yavapaiite-type BaGe(PO4)2 (C2/m) was studied in DFT-LDA, where its volume of the conventional unit cell (Z = 2) equals 299.8 Å³.
Within r2SCAN+rVV10, C5H9ON (P21/c) is found to have a volume of the conventional unit cell (64 atoms) of 485.1 Å³.
Ti<sub>2</sub>PSe<sub>2</sub> (R-3m) was studied in r2SCAN+rVV10, where its volume of the conventional unit cell (hexagonal axes, 15 atoms) equals 287.2 Å³.
Within PET-OMat-S (machine-learned potential), rutile NbO<sub>2</sub> is found to have a volume of the conventional unit cell of 73.68 Å³, a number of formula units Z of 2 and a volume per atom of 12.28 Å³.
Within r2SCAN meta-GGA, CsNa2Be6(BO3)5 (C2) is found to have a volume of the conventional unit cell (Z = 2) of 647.3 Å³ and a volume per atom of 11.16 Å³.
Within DFT (PBEsol), Hf<sub>2</sub>SnO<sub>6</sub> (C2) is found to have a volume of the conventional unit cell of 417.7 Å³ and a number of formula units Z of 2.
Within PET-OMAD-S (machine-learned potential), PtZrSi (F-43m) is found to have a volume of the conventional unit cell of 224.1 Å³ and a number of formula units Z of 4.
Within rVV10, VZr<sub>2</sub>S<sub>2</sub>Se<sub>4</sub> (P3m1) is found to have a volume of the conventional unit cell (9 atoms) of 210.5 Å³.
Within r2SCAN+rVV10, Ge-I is found to have a volume of the conventional unit cell of 180.6 Å³, a number of atoms in the cell of 8 and a volume per atom of 22.58 Å³.
HfRb<sub>2</sub>IBr<sub>5</sub> (I4mm) was studied in r2SCAN+D3(BJ), where its volume of the conventional unit cell (18 atoms) equals 629.2 Å³ and its volume per atom equals 34.95 Å³.
Within MACE-MPA-0 (machine-learned potential), EuGe2 (P6/mmm) is found to have a volume of the conventional unit cell (3 atoms) of 72.75 Å³.
AsNbO<sub>4</sub> (P-1) was studied in r2SCAN+D3(BJ), where its volume of the conventional unit cell equals 163.2 Å³ and its number of atoms in the cell equals 12.
Within DFT (PBEsol), SrNa<sub>4</sub>As<sub>2</sub> (R-3m) is found to have a volume of the conventional unit cell (hexagonal axes, 21 atoms) of 526.3 Å³.
C12H10CuN12 (P-1) was studied in rVV10, where its volume of the conventional unit cell (35 atoms) equals 368.0 Å³.
Within PBE+D3(BJ), rocksalt LiBr is found to have a volume of the conventional unit cell (8 atoms) of 156.2 Å³.
Within r2SCAN+rVV10, CdBa<sub>2</sub>O<sub>3</sub> (Cmcm) is found to have a volume of the conventional unit cell (Z = 4) of 442.3 Å³.